Calculated properties

- NiPdPt4 (P4/mmm, no. 123): r2SCAN nickel 3d density of states at the Fermi energy per eV per nickel atom 0.82, palladium 4d density of states at the Fermi energy per eV per palladium atom 1.36, platinum 5d density of states at the Fermi energy per eV per platinum atom 0.96
- Ca (Im-3m), (211) surface, ending in half a plane of Ca over Ca: r2SCAN surface energy per unit area 0.56 J/m2